Computed values

| Crystal | Symmetry | Case | Method | Result |
|---|---|---|---|---|
| Cd2Sn2Sb3P | C2 | at 600 K | r²SCAN+rVV10 | lattice thermal conductivity (a) 2.0 W/(m K); lattice thermal conductivity (b) 2.0 W/(m K); lattice thermal conductivity (c) 1.9 W/(m K) |
| tetragonal La2Mn2O3Se2 | I4/mmm | T = 300 K | r²SCAN | lattice thermal conductivity 2.6 W/(m K); isotopically pure lattice thermal conductivity 2.6 W/(m K); lattice thermal conductivity in 100 nm grains 2.2 W/(m K); lattice thermal diffusivity 1.2 mm²/s; isochoric heat capacity 2.07 MJ/(m³ K); heat capacity weighted anharmonic linewidth percent of frequency 5.4 |